Calculated properties

C8H18BrNO2SZn in P-1 was studied in r2SCAN+rVV10 shifted to the HSE06 gap, where its photon energy at which the direct absorption coefficient reaches 1 μm⁻¹ equals 5.58 eV, its calculated onset energy in excess of the band gap E_g equals 0.02 eV, its photon energy at which the direct absorption coefficient reaches 10 μm⁻¹ equals 5.74 eV, its direct absorption coefficient at 589 nm equals 0.00 per μm and its maximum theoretical PV efficiency for a 0.5-micrometer-thick absorber (direct absorption only) equals 0.0 %.
Within r2SCAN+rVV10 shifted to the HSE06 gap, RbCdPuBr₆ (rubidium cadmium plutonium bromide) in P3̄1c, no. 163 is found to have a photon energy at which the direct absorption coefficient reaches 1 μm⁻¹ of 5.14 eV, a calculated onset energy in excess of the band gap E_g of 1.70 eV, a photon energy at which the direct absorption coefficient reaches 10 μm⁻¹ of 5.35 eV, a direct absorption coefficient at 589 nm of 0.00 per μm and a maximum theoretical PV efficiency for a 0.5-micrometer-thick absorber (direct absorption only) of 0.2 %.
Within r2SCAN+U shifted to the HSE06 gap, Cs1 O12 P3 U2 in P2₁/c, no. 14 is found to have a photon energy at which the direct absorption coefficient reaches 1 μm⁻¹ of 3.82 eV, a calculated onset energy in excess of the band gap E_g of 0.65 eV, a photon energy at which the direct absorption coefficient reaches 10 μm⁻¹ of 5.98 eV, a direct absorption coefficient at 589 nm of 0.00 per μm and a maximum theoretical PV efficiency for a 0.5-micrometer-thick absorber (direct absorption only) of 1.1 %.
K2SnCl2F4 in I4/mmm was studied in r2SCAN shifted to the HSE06 gap, where its photon energy at which the direct absorption coefficient reaches 1 μm⁻¹ equals 6.39 eV, its calculated onset energy in excess of the band gap E_g equals 0.28 eV, its photon energy at which the direct absorption coefficient reaches 10 μm⁻¹ equals 7.03 eV, its direct absorption coefficient at 589 nm equals 0.00 per μm and its maximum theoretical PV efficiency for a 0.5-micrometer-thick absorber (direct absorption only) equals 0.0 %.